{"compound": "zinc-blende SiGe", "space_group": "F-43m", "system": "vacancy of Ge next to interstitial F, an ordered alloy", "method": "r2SCAN meta-GGA", "remark": "v_Ge–F_i(+1) can rearrange into a lower defect; v_Ge–F_i can rearrange into a lower defect; v_Ge(0) can rearrange into a lower defect; F_i(+1) can rearrange into a lower defect; F_i can rearrange into a lower defect", "binding energy for V_Ge⁰ + F_i⁺¹ → (V_Ge-F_i)⁺¹ (positive means attraction) [eV]": 2.32}
{"compound": "YAgC2O6", "space_group": "C2/c, No. 15", "method": "GW (G0W0@r2SCAN)", "calculated smallest valence-to-conduction band separation at the same k-point [eV]": 6.01, "Z(VBM)": 0.79, "QP renormalization factor Z_CBM": 0.84, "calculated band gap in the presence of spin-orbit coupling [eV]": 5.98, "calculated minimum vertical band gap in the presence of SOC [eV]": 5.98}
{"compound": "glassy ZnSnO3", "system": "carbon substituting for oxygen (CO), mean of the individual site values", "method": "HSE06 hybrid DFT", "remark": "this method failed its lab check; a learned potential made the glass", "U_eff (q = -1) [eV]": -0.32}
{"compound": "TaCu3Se2S2", "space_group": "Cmm2, No. 35", "method": "r2SCAN meta-GGA", "ρ [g/cm3]": 5.69, "E_hull (compound itself excluded from the hull) [meV/atom]": -2, "cohesive energy (E_coh) [eV atom⁻¹]": 4.48}